First-principles data

With r2SCAN, we obtain for Ca2Co2Ga3 (C2/m, monoclinic) a log moment slope with log volume of 1.93 and a hydrostatic bulk modulus of 66.1 GPa.
With r2SCAN+U, we obtain for Ba3CrHf2O9 (C2/m, monoclinic) an elastic constant (C11) of 310 GPa, an elastic constant (C12) of 97.7 GPa, an elastic constant (C13) of 95.0 GPa, an elastic constant (C22) of 324 GPa, an elastic constant (C23) of 101 GPa and an elastic constant (C33) of 314 GPa.
Calculations on WSeS (tungsten sulfide selenide) (P-6m2, hexagonal) with r2SCAN+rVV10 shifted to the HSE06 gap yield a refractive index at long wavelengths of 3.41, an electronic permittivity of 11.6, a refractive index at 589 nm of 4.13, a birefringence at long wavelengths of 0.697, a birefringence at 589 nm of 1.373 and an onset of direct absorption at 1 per μm of 1.99 eV.
With r2SCAN, we obtain for AgZn19Ge20N40 (P1, triclinic) (remark: the magnetic order is undecided) a magnetic moment of 0.0 μB/atom.